Computed values

formula	space group	method	remark	result
In2AsSb	#39	r²SCAN	-	cell volume V 1015 Å³; number of formula units Z 8
Hf3SnO8	#71	r2SCAN+rVV10	-	cell volume V 297.1 Å³; number of atoms in the cell 24; volume per atom 12.38 Å³
rutile GeO2	P42/mnm	PBEsol+D3(BJ)	-	unit cell volume 56.30 Å³; number of atoms in the cell 6
Ba3CS	#2	r²SCAN	-	cell volume (40 atoms) 1614 Å³
MgGa2SiN4	I-42m	GGA-PBEsol	-	unit-cell volume (Z = 2) 175.5 Å³
Ti2N2O	C2/m	HSE	-	unit cell volume 215.7 Å³; number of formula units Z 4
MnGa4	#229	GGA-PBEsol	-	volume of the conventional unit cell 169.7 Å³; number of atoms in the cell 10
TiFe2Co2Au	Imm2	GGA-PBEsol	doubtful	unit-cell volume (Z = 2) 148.1 Å³
Li3NbO8	I-42m	GGA-PBEsol	-	unit cell volume (24 atoms) 251.2 Å³
Cd2NF	Fd-3m	r²SCAN	-	conventional cell volume (Z = 16) 933.4 Å³
Ca2AgAu3In2	#115	HSE	-	cell volume 173.0 Å³; number of atoms in the cell 8; volume per atom 21.62 Å³
CsRbSrTe2O8	R3m	SevenNet-l3i5 (machine-learned potential)	-	conventional cell volume (hexagonal axes, Z = 3) 779.4 Å³
wurtzite AlN	P63mc	AM05	-	unit cell volume 42.06 Å³; number of formula units Z 2
B2 cobalt aluminide	#221	EAM (force field)	-	unit cell volume 21.88 Å³; number of formula units Z 1
As4Se2S	#166	r2SCAN+D4	-	cell volume (hexagonal axes, Z = 3) 478.0 Å³
Y4Sb3P	#65	r2SCAN+rVV10	-	unit cell volume 444.3 Å³; number of formula units Z 2